When Ni$_{2}$PtZn (No. 119) is calculated with r²SCAN, the lightness in the CIE L*a*b* color space is 85, the colour parameter a* is -2, the CIELAB b* is 4 and the CIELAB chroma is 4.